First-principles data

- InY2Cl7 [Pnma, No. 62]: r2SCAN+rVV10 and r2SCAN frequency of the strongest IR mode 232 cm⁻¹, integrated IR intensity (strongest peak) 507 km/mol, total infrared absorption intensity 2000 km/mol, frequency of the highest polar LO mode 299 cm⁻¹